r²SCAN gives Tc3Ge7 (space group Cmcm) (no spin) a theoretical density of 8.32 g/cm3, an E_coh of 4.73 eV/atom and a total DOS at the Fermi energy of 0.169 per eV per atom. r²SCAN predicts that C15 LaMg2 (space group Fd-3m) has a theoretical density of 3.67 g/cm3, a formation energy with respect to competing phases of -7 meV/atom, an E_coh of 2.60 eV/atom and a total DOS at the Fermi energy of 0.74 per eV per atom. Experiment gives it a density of 3.677 g/cm³. r2SCAN+rVV10 predicts that Sn4As3 (space group R-3m) has a theoretical density of 6.66 g/cm3, a formation energy with respect to competing phases of -11 meV/atom, an E_coh of 3.38 eV/atom and a total DOS at the Fermi energy of 0.26 per eV per atom. r²SCAN gives MoRe (space group #221) a theoretical density of 15.40 g/cm3, a formation energy with respect to competing phases of 91 meV/atom, an E_coh of 6.51 eV/atom and a total DOS at the Fermi energy of 0.89 per eV per atom. r2SCAN+rVV10 predicts that Na2InPb (space group #123) has a theoretical density of 5.79 g/cm3, a formation energy with respect to competing phases of 65 meV/atom, an E_coh of 2.18 eV/atom and a total DOS at the Fermi energy of 0.43 per eV per atom. GGA-PBEsol gives V2CrP3 (space group #182) a theoretical density of 5.46 g/cm3 and a total DOS at the Fermi energy of 0.51 per eV per atom. GGA-PBE predicts that SnTaSe2 (space group #187) has a theoretical density of 7.90 g/cm3, a formation energy with respect to competing phases of 11 meV/atom, an E_coh of 4.76 eV/atom and a total DOS at the Fermi energy of 0.40 per eV per atom. r2SCAN+U+rVV10 predicts that beta-sodium manganese dioxide has a theoretical density of 4.29 g/cm3 and a formation energy with respect to competing phases of -65 meV/atom. Measurements on it find a density of 4.2 g/cm³ (β). r²SCAN gives ordered CuGa0.5Al0.5S2 (space group #82) a theoretical density of 3.96 g/cm3, a formation energy with respect to competing phases of 1 meV/atom and an E_coh of 4.10 eV/atom. r2SCAN+rVV10 predicts that NiFeO3 (space group R32) has a theoretical density of 5.77 g/cm3, a formation energy with respect to competing phases of 57 meV/atom, an E_coh of 5.05 eV/atom and a total DOS at the Fermi energy of 0.52 per eV per atom. r2SCAN+rVV10 gives AlS (space group P63/mmc) a theoretical density of 2.24 g/cm3, a formation energy with respect to competing phases of 39 meV/atom and an E_coh of 4.42 eV/atom. r²SCAN predicts that magnesium metastannate (MgSnO3) (space group #33) has a theoretical density of 5.86 g/cm3 and an E_coh of 4.97 eV/atom. r²SCAN gives ZrOs2Si2 (space group #57) a theoretical density of 11.73 g/cm3, a formation energy with respect to competing phases of 49 meV/atom, an E_coh of 6.90 eV/atom and a total DOS at the Fermi energy of 0.32 per eV per atom. r²SCAN gives EuIr2 (space group #194) a theoretical density of 16.17 g/cm3, a formation energy with respect to competing phases of 18 meV/atom, an E_coh of 6.04 eV/atom and a total DOS at the Fermi energy of 1.45 per eV per atom. r²SCAN predicts that TlY2CoO5 (space group #71) has a theoretical density of 7.39 g/cm3, a formation energy with respect to competing phases of 92 meV/atom and an E_coh of 5.80 eV/atom. r2SCAN+rVV10 gives KNa3Sr2SnAs4 (space group #185) a theoretical density of 3.66 g/cm3 and an E_coh of 3.01 eV/atom.